DFT results

[r2SCAN meta-GGA] Cs2Au2Cl5 (space group P-1): ωp,min over all directions = 0.01 eV, resistivity scaling figure of merit ρ0 × λ = 113.9 10⁻¹⁶ Ω m²
[r2SCAN meta-GGA] CoCuBe2 (space group P4/mmm): ωp,min over all directions = 4.85 eV, ωp (maximum over directions) = 6.20 eV, rms Fermi velocity = 5.58 10⁵ m/s, resistivity scaling figure of merit ρ0 × λ = 9.2 10⁻¹⁶ Ω m², resistivity–mean free path product along the most favorable axis = 8.0 10⁻¹⁶ Ω m², ρ × λ (worst-case axis) = 13.2 10⁻¹⁶ Ω m²